First-principles data

At the r2SCAN+rVV10 level, ZrIrS4 (P2/m) shows a magnetic moment of 0.00 μB/formula unit.